{"compound": "La2NiPd3Al2", "space_group": "P3m1", "method": "DFT (r2SCAN)", "energy above hull [meV/atom]": 46, "cohesive energy [eV/atom]": 4.79, "states at Fermi level [per eV per atom]": 0.54, "unenhanced Sommerfeld coefficient [mJ/(mol K²)]": 10.16, "density [g/cm³]": 7.26}
{"compound": "Ga3Pd4CaSr2", "space_group": "P-4m2", "method": "DFT (r2SCAN)", "energy above hull [meV/atom]": 50, "cohesive energy [eV/atom]": 3.78, "states at Fermi level [per eV per atom]": 0.53, "unenhanced Sommerfeld coefficient [mJ/(mol K²)]": 12.6, "density [g/cm³]": 6.57}